hybrid DFT (HSE06) predicts that C1 Nb1 Si1 Zr1 [P6_3mc, no. 186] (on the lattice of ZrNbAlC) has a calculated electronic band gap of 0.00 eV.
DFT (r2SCAN) gives a (0001) slab of B2 Be2 Ca1 F1 K1 O6 [P-31c, no. 163] (outermost layer Be, subsurface BO3 and, on the other side, outermost layer KF, subsurface Be) an averaged surface energy E_surf of 0.37 J/m2 and a mean direction-averaged surface stress (tensile positive) of 0.2 N/m.